We ran r2SCAN with HSE06 band edges on N_S in Ga₃Al₂P₃S₃ (Pmm2) (site 2h at 0.5 0.34 0.73, in the growth that favours it most) (remark: further charges may be stable) and found that its defect formation energy with EF halfway between the VBM and CBM is 1.67 eV.

When Li_Zn in ZnWO₄ (P2/c) (in the growth that favours it most) is calculated with r2SCAN with HSE06 band edges, the defect formation energy with EF halfway between the VBM and CBM is 0.39 eV.

We ran r2SCAN with HSE06 band edges on Ge on P's site in HgPbP14 (Pnma) (site 4c at 0.09 0.25 0.39, in the growth that favours it most) (remark: further charges may be stable) and found that its defect formation energy with EF halfway between the VBM and CBM is 0.60 eV.

When Oᵢ in huntite (CaMg₃(CO₃)₄) (in the growth that favours it most) is calculated with r2SCAN with HSE06 band edges (remark: further charges may be stable), the defect formation energy with EF halfway between the VBM and CBM is 2.18 eV.

We ran r2SCAN with HSE06 band edges on interstitial H in Li4SeO5 (C2/c) (in the growth that favours it most) and found that its defect formation energy with EF halfway between the VBM and CBM is 1.27 eV.

When Mg_Ga in CuBeGaSe₃ (Cm) (in the growth that favours it most) is calculated with r2SCAN with HSE06 band edges, the defect formation energy with EF halfway between the VBM and CBM is -0.21 eV.

When Seᵢ in ordered MgTe₀.₅Se₀.₅ (P3m1) (in the growth that favours it most) is calculated with r2SCAN+rVV10 with HSE06 band edges, the defect formation energy with EF halfway between the VBM and CBM is 2.15 eV.

When Hᵢ in InSiTe₃ (P3̄1m) (in the growth that favours it most) is calculated with r2SCAN+rVV10 with HSE06 band edges, the defect formation energy with EF halfway between the VBM and CBM is 1.38 eV.

We ran r2SCAN+rVV10 with HSE06 band edges on Al on Zn's site in ZnTe (F-43m) (in the growth that favours it most) and found that its defect formation energy with EF halfway between the VBM and CBM is 0.31 eV.

When Li on Ca's site in Ca3WO6 (P21/c) (site 2a at 0 0 0, in the growth that favours it most) is calculated with r2SCAN with HSE06 band edges (remark: further charges may be stable), the defect formation energy with EF halfway between the VBM and CBM is 0.29 eV.

We ran r2SCAN with HSE06 band edges on V_Cl in Pb₂NbO₂(SeO₃)₂Cl (P2₁) (in the growth that favours it most) (remark: further charges may be stable) and found that its defect formation energy with EF halfway between the VBM and CBM is 0.34 eV.

When Hᵢ in Ba₂B₄Se₁₃ (P2₁/c) (in the growth that favours it most) is calculated with r2SCAN with HSE06 band edges (remark: further charges may be stable), the defect formation energy with EF halfway between the VBM and CBM is 1.12 eV.

When Al on Te's site in CuAlTe2 (I-42d) (in the growth that favours it most) is calculated with r2SCAN+rVV10 with HSE06 band edges (remark: further charges may be stable), the defect formation energy with EF halfway between the VBM and CBM is 3.51 eV.

When interstitial H in Cu2GaAlO4 (P-3m1) (in the growth that favours it most) is calculated with r2SCAN with HSE06 band edges, the defect formation energy with EF halfway between the VBM and CBM is 1.80 eV.

When V_Al in Al₂Se₃ (Cc) (site 4a at 0 0.08 0, in the growth that favours it most) is calculated with r2SCAN+rVV10 with HSE06 band edges (remark: further charges may be stable), the defect formation energy with EF halfway between the VBM and CBM is 0.99 eV.

We ran r2SCAN+rVV10 with HSE06 band edges on F_S in Ga₂TeS₂ (I4₁md) (in the growth that favours it most) and found that its defect formation energy with EF halfway between the VBM and CBM is 1.59 eV.

When V_Au in AuGeAs (C2) (in the growth that favours it most) is calculated with r2SCAN with HSE06 band edges, the defect formation energy with EF halfway between the VBM and CBM is 1.92 eV.

We ran r2SCAN with HSE06 band edges on Ce on In's site in InAlP2 (P-4m2) (in the growth that favours it most) and found that its defect formation energy with EF halfway between the VBM and CBM is 2.29 eV.

We ran r2SCAN+rVV10 with HSE06 band edges on Liᵢ in Au(SeO₃)Cl (P1̄) (in equilibrium with the phases into which the crystal would decompose) (remark: further charges may be stable) and found that its defect formation energy with EF halfway between the VBM and CBM is 0.44 eV.

When Zr_Y in BaYCuSe₃ (Cmcm) (in the growth that favours it most) is calculated with r2SCAN+rVV10 with HSE06 band edges (remark: further charges may be stable), the defect formation energy with EF halfway between the VBM and CBM is 0.14 eV.

We ran r2SCAN with HSE06 band edges on Y_Ta in T-YTaO₄ (I4₁/a) (in the growth that favours it most) (remark: further charges may be stable) and found that its defect formation energy with EF halfway between the VBM and CBM is -0.52 eV.

When F on O's site in K2Cd(SeO3)2 (R-3m) (in the growth that favours it most) is calculated with r2SCAN with HSE06 band edges, the defect formation energy with EF halfway between the VBM and CBM is 1.35 eV.

We ran r2SCAN+rVV10 with HSE06 band edges on Sn_Ca in CaCdSn₂Se₄ (P2/m) (in the growth that favours it most) (remark: further charges may be stable) and found that its defect formation energy with EF halfway between the VBM and CBM is 0.47 eV.

We ran r2SCAN+rVV10 with HSE06 band edges on Al_Sn in Ag₂SnTe₂S (Cmc2₁) (in the growth that favours it most) (remark: further charges may be stable) and found that its defect formation energy with EF halfway between the VBM and CBM is 0.79 eV.